DFT results

crystal  space group  case  method  remark  zero phonon line (hole capture at charge -2) [eV]  relaxation energy (hole capture at charge -2) [eV]  mean phonon energy (hole capture at charge -2) [meV]  lower bound on the Huang Rhys factor (hole capture at charge -2)  classical barrier to nonradiative capture (hole capture at charge -2) [eV]  emission peak if radiative (hole capture at charge -2) [eV]
forsterite (magnesium orthosilicate)  #62  interstitial oxygen (O_i)  r2SCAN with HSE06 band edges  further charges may be stable  3.67  1.55  57  27.3  0.73  2.13